First-principles data

compound & symmetry & theory & phonon-limited resistivity at 300 K, with spin-orbit coupling [μΩ cm] & mean free path of electrons at 300 K, with spin-orbit coupling [nm] \\
\hline
Li-Pt-Be compound LiPt2Be & Fm-3m & phonons alone in PBEsol, at 300 K, with spin-orbit coupling & 2.98 & 35.3 \\